DFT results

With BEEF-vdW, we obtain for Ti4Fe (I4/m) (+1.6% equibiaxial strain in (001), other strain components zero) a theoretical E_gap of 0.00 eV. Calculations on Tl5PaS6 (C2/m) with r2SCAN+rVV10 yield a bulk resistivity times mean free path along the axis where the product is largest of 59.0 ×10⁻¹⁶ Ω m². With rVV10, we obtain for C12H12N2Se2 (P-1) a ΔHf of -0.05 eV/atom. Calculations on LaY3Se6 (P21/m) (T/K = 300) with r2SCAN+rVV10 yield a phonon thermal conductivity in the a direction inside one 100 nm grain of 1.4 W/mK, a lattice thermal conductivity κL of an individual 100 nm crystallite along the b axis of 2.7 W/mK and a lattice contribution to the thermal conductivity along c within one grain of size 100 nm of 1.7 W/mK. Calculations on Al6Ge5 (R-3c) (T/K = 600) with r²SCAN yield a frequency below which phonons contribute 50% of κL in 100 nm grains of 50 cm⁻¹ and a frequency below which phonons contribute 90% of κL in 100 nm grains of 118 cm⁻¹. Calculations on NiNTe (P21/c) with r2SCAN+rVV10 yield a stiffness matrix element C46 of -6.4 GPa. Calculations on Mg30NiFeO32 (P4/mmm) with r2SCAN+U yield a spacing between the uppermost valence band and the next one of like spin of 1.58 eV and an absolute VBM↑–VBM↓ separation of 0.91 eV. Calculations on a (010)-oriented Ca2PF surface (Pmmn) (d_slab = 6.4 Å) with DFT-LDA yield an E_surf of 1.05 J/m². Calculations on NbV7B8 (C2) (under biaxial strain of +1% in the (001) plane) with GGA-PBEsol yield a DOS within ~0.4 eV of EF of 0.364 states/eV per atom, an elastic strain energy of 4.078 meV/atom and a mean in-plane normal stress in the tension-positive convention of 6.909 GPa. Calculations on Cs2PaNp2S6 (C2/m) with r2SCAN+rVV10 yield a hull distance of 12 meV/atom, a cohesive energy of 5.27 eV/atom, a mass per unit volume of 5.38 g/cm³ and a spin-orbit-corrected formation energy per atom of -1.898 eV/atom. With r2SCAN with HSE06 band edges, we obtain for selenium substituting for arsenic in wurtzite gallium arsenide (P63mc) a (1+/0) level relative to the valence band maximum of 1.34 eV and a (1+/0) level's depth below the conduction band minimum of 0.01 eV. In the lab, GaAs (F-43m) shows a defect level below the conduction band of 0.0059 eV (for Se, donor, As site). In the lab, GaAs (phase not stated) shows a defect level below the conduction band of 0.0059 eV (for Se, 4 K, donor, optical). Calculations on a (111)-oriented Fe2AlB2 MAB phase surface (top layer B, then Fe) with r²SCAN yield an average surface stress (fxx + fyy)/2 (positive in tension) of 4.2 N/m. With r²SCAN, we obtain for Y6Pd16Al7 (Fm-3m) a modulus of rigidity of 49.3 GPa, a Young's modulus E of 130 GPa, a Poisson's coefficient ν of 0.32, a mass per unit volume of 8.01 g/cm³, a bulk modulus of 122 GPa and an AU of 0.06. Calculations on Hf3Ni12Ga (P4/mmm) with r²SCAN yield a 5d-projected local density of states at the Fermi level per eV per hafnium atom of 0.11, a 3d-projected local density of states at the Fermi level per eV per nickel atom of 0.37, a 4s-projected local density of states at the Fermi level per eV per gallium atom of 0.028 and a 4p-projected local density of states at the Fermi level per eV per gallium atom of 0.13. With HSE, we obtain for Li3CoGa3O8 (R-3m) a max. abs. magnetic moment per Co atom (within atomic spheres) of 1.04 μ_B. Calculations on Ba3CaSn2O9 (P-3m1) with r²SCAN yield an average Bader charge of Ba of 1.60 e, an average Bader charge of Ca of 1.55 e, an average Bader charge of Sn of 2.57 e and an average Bader charge of O of -1.28 e.